Computed values

[r²SCAN+rVV10] AuBr₂Cl (space group C2/m): mean atomic volume = 30 A^3/atom